Computed values

* CuMg(SeO$_{3}$)$_{2}$ [C2/m]: r2SCAN+U mean Bader charge (Cu) 1.18 e, mean Bader charge (Mg) 1.78 e, mean Bader charge (Se) 2.04 e, mean Bader charge (O) -1.17 e
* ScInAlN$_{3}$ [P3m1], +1.2% uniaxial strain along [0001]: HSE06 calculated smallest direct gap 1.934 eV